LaSb3Se6 (P21/m) by HSE -> cell volume (Z = 2) 602.2 Å³
NbMo2C2 (R-3m) by r²SCAN+SOC -> cell volume (hexagonal axes, 15 atoms) 180.0 Å³
Ge5Te3 (R-3m) by r²SCAN+rVV10 -> cell volume (hexagonal axes, Z = 3) 571.7 Å³, volume per atom 23.82 Å³
BSbO₄ (No. 152) by r²SCAN -> cell volume (Z = 3) 206.6 Å³
Al₃Pt (No. 63) by r²SCAN+rVV10 -> cell volume (16 atoms) 237.3 Å³
Fe₂TeS₃ (No. 6) by SevenNet-l3i5 (machine-learned potential) -> cell volume 92.96 Å³, number of atoms in the cell 6
ZnMg₃Se₄ (No. 215) by PET-OMAD-S (machine-learned potential) -> cell volume 201.5 Å³, number of formula units Z 1
BeAgAuGeO4 (I-4) by GGA-PBEsol -> cell volume (Z = 2) 188.1 Å³
Al₂ZnCuLiSe₂S₃ (No. 20) by r²SCAN -> cell volume (40 atoms) 814.0 Å³, volume per atom 20.35 Å³
Pt (Fm-3m) by GGA-PBEsol -> cell volume 60.29 Å³, number of atoms in the cell 4
MoMnRbF₆ (No. 216) by GGA-PBE -> cell volume 596.9 Å³, number of atoms in the cell 36
CrMo₅Si₂ (No. 115) by r²SCAN -> cell volume 113.2 Å³, number of atoms in the cell 8
ScZnLa₂S₅ (No. 36) by r²SCAN -> cell volume 777.6 Å³, number of formula units Z 4
Pt₂MgBaSi (No. 119) by r²SCAN -> cell volume 211.2 Å³, number of formula units Z 2
CaAgAsS₄ (No. 82) by AM05 -> cell volume 352.2 Å³, number of atoms in the cell 14
Al₂Mo₃Ti₃ (No. 155) by GGA-PBEsol -> cell volume (hexagonal axes, 24 atoms) 368.7 Å³
Ga₃AsBi₂ (No. 44) by PET-MAD-S 1.6 (machine-learned potential) -> cell volume 344.8 Å³, number of formula units Z 2
Sn₂CoSi₂ (No. 147) by r²SCAN -> cell volume 1641 Å³, number of atoms in the cell 80
AgPt₄Cd₃ (No. 139) by r²SCAN -> cell volume (16 atoms) 268.4 Å³, volume per atom 16.77 Å³
AlBeNd₃Se₃S₄ (No. 186) by r²SCAN -> cell volume (Z = 2) 556.8 Å³
O3-ScNaO₂ by r²SCAN -> cell volume (hexagonal axes) 139.7 Å³, number of formula units Z 3
Ta2RuAu (Pmma) by r²SCAN -> cell volume 133.4 Å³, number of formula units Z 2
dithallium tritelluride (No. 9) by r²SCAN-L -> cell volume 741.0 Å³, number of formula units Z 4, volume per atom 37.05 Å³
Ca3ZnGe2 (Pnma) by r²SCAN+rVV10 -> cell volume (24 atoms) 599.3 Å³
In₄SbP₃ (No. 215) by r²SCAN -> cell volume 223.5 Å³, number of formula units Z 1, volume per atom 27.94 Å³
Ca₂Te₃O₈ (No. 15) by r²SCAN -> cell volume 965.1 Å³, number of atoms in the cell 52
SnPbBa₂O₆ (No. 123) by MACE-MPA-0 (machine-learned potential) -> cell volume 155.9 Å³, number of formula units Z 1
ThBaRb₂Se₄ (No. 10) by r²SCAN+rVV10 -> cell volume 281.2 Å³, number of atoms in the cell 8
HP3-silicon disulfide by r²SCAN+D3(BJ) -> cell volume 259.0 Å³, number of formula units Z 4
zirconium diselenide (No. 29) by GGA-PBEsol -> cell volume (12 atoms) 269.8 Å³
Si₂GeSb₄ (No. 11) by PET-MAD-S 1.6 (machine-learned potential) -> cell volume 459.2 Å³, number of atoms in the cell 14
PbHgBeSe₄ (No. 82) by PET-OMAD-S (machine-learned potential) -> cell volume 363.0 Å³, number of formula units Z 2, volume per atom 25.93 Å³